DFT results

ordered W0.5Mo0.5 (space group Cmme, no. 67), biaxial ε_∥ = -1.5%, (001) plane / PBEsol / maximum distance from W to its first-shell neighbors 2.745 Å / out-of-plane strain normal to (001) 1.348 %
NbIr3 (space group Pm-3m), on the lattice of HfIr3 / PBEsol / ⟨d_NN⟩ 2.772 Å / mean bond length between the Nb site and its 12 nearest neighbours 2.772 Å
ordered Ge0.5Si0.5O2 (space group I-4, no. 82) / LAK / electron band mass 0.51 mₑ
KTl2BSe3 (space group P2_1/m, no. 11), gap: HSE06, wavelength: 589, thickness: 500 / r2SCAN with independent particles and HSE06's gap, where absorption reaches 1 per μm (remark: 0.35 eV above the gap) / photon energy at α = 1 × 10⁴ cm⁻¹ 2.15 eV
KScSn2O6 (space group P4/mmm, no. 123) / PBE / lowest Γ-point phonon frequency excluding acoustic modes (imaginary reported as negative) -262.8 cm^-1
GaN: GaN with 1 C and 3 F added, in charge state −1, structure d5d169 / PBEsol / energy relative to the initial configuration -1.67 eV
CaSc2Te2Br4 (space group C2/m, no. 12) / r2SCAN / ΔE_f -1.86 eV/atom
ThZnAsN (space group R-3m, no. 166) / HSE06+D3 / cell volume per atom 18.7 Å3/atom
VSe (space group P6_3/mmc, no. 194) / r2SCAN (remark: not the ground state) / density of electronic states g(E) within roughly 0.2 eV on either side of the Fermi level 0.090 states/eV per atom / spin polarization near the Fermi level 30.98 % / maximum local spin moment 2.581 μ_B
AuSbF8 (space group P-1, no. 2) / r2SCAN+rVV10 / D_calc 5.52 g cm⁻³ / formation energy ΔE_cp relative to the most competing phases 29 meV/atom / cohesive energy (E_coh) 3.27 eV/atom
ordered AlP0.5As0.5 (space group P3m1, no. 156), biaxial ε_∥ = -1.2%, (11-20) plane / PBEsol / lowest Γ-point phonon frequency excluding acoustic modes (imaginary reported as negative) 78.10 cm^-1 / directionally averaged lattice thermal conductivity κ_L at 300 K 43.28 W/(m K) / lattice thermal conductivity perpendicular to the c axis at 300 K 47.84 W/(m K) / c-axis lattice thermal conductivity at 300 K 34.16 W/(m K) / lattice thermal conductivity (κ_xx + κ_yy + κ_zz)/3 at 300 K with one isotope per element 43.28 W/(m K)
K2Mg3AgSb3 (space group P-6, no. 174) / r2SCAN / computed smallest direct gap 1.01 eV
SnSe2, sheet, two layers, turned 180°, Se over Se / HSE06@PBE / computed lowest direct bandgap 1.591 eV
InAl2As2Sb (space group I-4m2, no. 119) / PET-OMAD-S+D3(BJ) (machine-learned potential) (remark: without LO-TO splitting) / ω_max(Γ) 356 cm^-1
AgInAt2 (space group I4/mcm, no. 140) / HSE06 / cell volume per atom 36.3 Å3/atom
ScZrPS (space group P4/mmm, no. 123) / PBEsol / logarithmic average phonon frequency ω_log 18.0 meV / intrinsic London penetration depth 40 nm / ξ_0 (clean limit) 141 nm / Fermi-surface variation of the superconducting energy gap Δ 57 % / λ_ep⟨(ħω)²⟩ 322 meV²
KSb2 (space group C2/m, no. 12) / r2SCAN / cell volume per atom 36.2 Å3/atom
Zr2TaC3 (space group I4/mmm, no. 139) / PET-OMAD-S (machine-learned potential) / cell volume per atom 12.0 Å3/atom
K3Tl3Cr2Se6 (space group P-62m, no. 189) / PBE / D_calc 4.67 g cm⁻³ / formation energy ΔE_cp relative to the most competing phases 41 meV/atom / cohesive energy (E_coh) 3.00 eV/atom
LaIr3B2 (space group P6/mmm), (10-11) surface / r2SCAN / specific surface energy 1.54 J m⁻²
Lu2OSe2 (space group Pnma, no. 62) / r2SCAN+rVV10 / D_calc 8.52 g cm⁻³ / formation energy ΔE_cp relative to the most competing phases 25 meV/atom / cohesive energy (E_coh) 6.21 eV/atom
K2MoBr4 (space group P4/mmm, no. 123) / r2SCAN+U+rVV10 / computed smallest direct gap 3.71 eV
Rb2CuTaS4 (space group Fddd) / r2SCAN+rVV10 / D_calc 4.11 g cm⁻³ / formation energy ΔE_cp relative to the most competing phases -13 meV/atom / cohesive energy (E_coh) 4.58 eV/atom
MgFeF6 (space group P-1) / r2SCAN+U / Li intercalation capacity 133 mAh/g / average lithium insertion voltage 6.42 V